formula; symmetry; case; method; remark; result
Bi2MgTiO6; R3, No. 146; -; DFT (r2SCAN); -; 15 component of the elastic stiffness tensor in Voigt notation -5.0 GPa
MgPd2Pt4; C2/m; -; DFT (r2SCAN); -; ρλ along the worst axis 17.1 ×10⁻¹⁶ Ω m²
Pb2SeTe; R3m, No. 160; -; DFT (PBEsol); -; atomic volume 31 Å³/atom
CaZn2Ga2; I4/mmm; -; DFT (r2SCAN); -; "principal EFG component Vzz at the Ca site 1.09 ×10²¹ V/m²; calcium electric field gradient (EFG) asymmetry parameter 0.00; magnitude of e²qQ/h at the Ca site 1.08 MHz; Ca NQR frequency ν_NQR (highest line) 0.231 MHz; principal EFG component Vzz at the Zn site -1.71 ×10²¹ V/m²; zinc electric field gradient (EFG) asymmetry parameter 0.00"
CaLaAu3; Cmcm; -; DFT (r2SCAN); -; "unscreened intraband plasma energy 3.76 eV; smallest principal value of unscreened ħω_p 3.59 eV; energy of the lowest-lying plasmon 11.42 eV; localized surface plasmon resonance quality factor −ε1/ε2 at 633 nm 0.54; αs (opaque sample) 38 %; visible light transmittance of a 10 nm film 43 %"
Na2CdOF2; P4/nmm, No. 129; -; hybrid DFT (HSE06); -; calculated energy gap 1.9 eV
C14H14BrN; P-1, No. 2; -; r²SCAN+rVV10; -; "conduction-band effective mass at 4° from the a axis 1.7 mₑ; me* at 6° from the (010) plane normal 3.7 mₑ; out-of-plane (⊥ ab) electron effective mass m* 22 mₑ"
ZnC6H2O4N2·2H2O; P-1, No. 2; -; r²SCAN+rVV10; -; "hull distance 150 meV per atom; cohesive energy 4.95 eV atom⁻¹; density ρ 2.32 g/cc"
Na2ScO6Cl; R-3, No. 148; -; MACE-MPA-0 (machine-learned potential); -; E_form -1.1 eV atom⁻¹
MnGe2O6; P42/mnm, No. 136; -; r²SCAN+U; -; calculated energy gap 1.4 eV
CaTi2TeO8; C2/m, No. 12; -; DFT (r2SCAN); -; "44 component of the elastic stiffness tensor in Voigt notation 114 GPa; 55 component of the elastic stiffness tensor in Voigt notation 56.6 GPa; 66 component of the elastic stiffness tensor in Voigt notation 51.4 GPa; 15 component of the elastic stiffness tensor in Voigt notation 40.0 GPa; 25 component of the elastic stiffness tensor in Voigt notation -33.3 GPa; 35 component of the elastic stiffness tensor in Voigt notation 3.6 GPa"
MoNi3Pd3; P63/m, No. 176; -; DFT (r2SCAN); -; "R(450 nm) 66 %; R(550 nm) 68 %; R(633 nm) 68 %; R(650 nm) 68 %"
Ba2InO3I; P4/nmm, No. 129; -; AMSET without the carriers' screening of phonons (r²SCAN's bands fitted to HSE06's, with spin-orbit coupling); -; "p-type carrier mobility at 600 K computed with AMSET 2 cm2/V·s; p-type PF_max (AMSET, 600 K) 0.6 μW/(cm K²); S (AMSET, p = 10¹⁹ cm⁻³, T = 600 K) 347 μV/K; peak p-type ZT at 600 K with an assumed lattice thermal conductivity 0.04; AMSET hole mobility along the second-best axis at 600 K 3 cm2/V·s; polar optical phonon scattering rate of holes in the pure crystal at 600 K 676.0 per ps"
Fe5Co; Cmmm; (151) surface; DFT (r2SCAN); -; surface energy γ 2.8 J/m^2
PbCrF6; R-3, No. 148; -; SevenNet-0 (machine-learned potential); doubtful: it relaxed to a cell whose proportions differ from the given one's by over 8%; "Voigt–Reuss–Hill shear modulus 11.37 GPa; Young's modulus (Voigt–Reuss–Hill average) 22.67 GPa; second-order elastic constant C11 21.16 GPa; second-order elastic constant C12 -8.77 GPa; second-order elastic constant C13 6.68 GPa; second-order elastic constant C33 27.97 GPa"
V2Ir3Pt3; P-6m2, No. 187; -; r²SCAN with spin–orbit coupling; -; "μ_orb of Pt (spins ∥ c) 0.013 μB; orbital moment per Pt atom (M ∥ a) 0.008 μB"